{"compound": "Si0.51La0.36Al0.13O1.255N0.334 glass", "method": "DFT-r2SCAN", "remark": "a learned potential made the glass", "formation energy [eV/atom]": -2.836}
{"compound": "amorphous Si86Ta14 oxynitride with 22% N", "method": "DFT-r2SCAN", "remark": "a learned potential made the glass", "formation energy [eV/atom]": -2.405}
{"compound": "amorphous Si54Al24La22 oxide", "method": "DFT-r2SCAN", "remark": "a learned potential made the glass", "formation energy [eV/atom]": -3.157}
{"compound": "Ge30As16S54 glass", "method": "r2SCAN+D3", "remark": "a learned potential made the glass", "formation energy [eV/atom]": -0.189}